DFT results

With a learned potential, harmonic, at constant volume, without any electrons' part, on a structure that the potential relaxed and DFT didn't, we obtain for Ca2DyTaO6 in Pc, #7 a harmonic vibrational heat capacity at T = 298 K using a machine-learning force field (MLFF) of 197 J/(mol K).
With DFT-r2SCAN, we obtain for CaFeRuP2 in I-4m2, #119 an energy above the ground-state hull of 52 meV per atom, an energy of cohesion of 4.80 eV/atom, a N(EF) of 0.31 per eV per atom, a Sommerfeld parameter γ from the bare DOS at EF of 3.65 mJ/(mol K²) and a mass density of 5.61 g/cm3.
With PBEsol+DMFT, we obtain for a (101)-oriented film of TiHg (~14 Å thick, outermost Hg replaced by Cd) a Sommerfeld constant of 14.264 mJ/(mol K²).
Calculations on Ni2Nb9S6 in P-62m, #189 with DFT-r2SCAN yield an energy above the ground-state hull of 0.0 meV per atom, an energy of cohesion of 5.89 eV/atom, a N(EF) of 0.39 per eV per atom, a Sommerfeld parameter γ from the bare DOS at EF of 15.5 mJ/(mol K²) and a mass density of 6.17 g/cm3.